Calculated properties

| Crystal | Case | Theory | Upper cut-off frequency enclosing 50% of the integrated spectral thermal conductivity κ(ω) [1/cm] | Upper cut-off frequency enclosing 90% of the integrated spectral thermal conductivity κ(ω) [1/cm] |
|---|---|---|---|---|
| InTe-II | at 300 K | r2SCAN+rVV10 | 57 | 86 |
| vacancy-ordered double perovskite Cl<sub>6</sub>Cs<sub>2</sub>Zr | at 300 K | r2SCAN+rVV10 | 26 | 76 |